DFT (r2SCAN) run on CsXeF7 (P213) finished: powder d_eff = 0.26 pm/V, maximum SHG coefficient d for parallel pump and harmonic polarizations = 0.35 pm/V, index of refraction (n) = 1.56, Miller coefficient = 0.087 pm/V
DFT (r2SCAN) run on Hf8MnB18 (R-3m, rhombohedral) finished: cell volume per atom = 9.8 Å³/atom
hybrid DFT (HSE06) run on Cs3Y2Br9 (R-3c), (01-12) surface, ending in Br over Cs, from the bulk band edges finished: E_vac − E_VBM = 7.56 eV
r2SCAN+rVV10 run on ZnSnWSe5 (P3, trigonal) finished: total magnetic moment per atom = 0.00 Bohr magnetons per atom
r2SCAN+rVV10 shifted to the HSE06 gap run on K3Hg2Cl7 (I4/mmm, tetragonal) finished: calculated optical absorption onset relative to Eg = 1.37 eV, optical absorption edge at 10 μm⁻¹ (direct transitions only) = 3.59 eV, α at 589 nm (direct transitions only) = 0.00 per μm, photovoltaic efficiency limit of a 0.5 μm film from direct optical transitions = 2.0 %
DFT (r2SCAN) run on GdLuHg2 (P4/mmm, tetragonal) finished: D(EF) with spin-orbit interaction = 0.74 per eV per atom
DFT (r2SCAN) run on Ga8GeO14 (Pmc2_1, orthorhombic), (010) surface finished: workfunction = 5.80 eV
r2SCAN+rVV10 run on Bi2GeS5 (Cmc2_1, orthorhombic) finished: cell volume per atom = 24.6 Å³/atom
HISS run on Hg3Zn2S4Te (R3m) finished: cell volume per atom = 24.7 Å³/atom
hybrid DFT (HSE06) run on low quartz (SiO2), defect pair of a S atom occupying an O lattice site and a Hf atom occupying a Si lattice site (remark: the host may rearrange around Hf_Si–S_O(+2); another spin is within 0.1 eV) finished: M_tot (q = +2) = 0 Bohr magnetons
DFT (r2SCAN) run on CaPd2Si2 (I4/mmm, tetragonal) finished: lightness in the CIE L*a*b* color space = 81, a* coordinate in CIELAB color space = 2, yellowness (b*) = 15, chroma (C*ab) = 15
r2SCAN + spin-orbit coupling run on K2PtCl4 (P4/mmm), electrons finished: Seebeck coefficient (1e+18 cm⁻³ doping, 900 K) = -686 μV K⁻¹, Seebeck coefficient (1e+19 cm⁻³ doping, 900 K) = -488 μV K⁻¹, Seebeck coefficient (1e+20 cm⁻³ doping, 900 K) = -292 μV K⁻¹, Seebeck coefficient (1e+21 cm⁻³ doping, 900 K) = -111 μV K⁻¹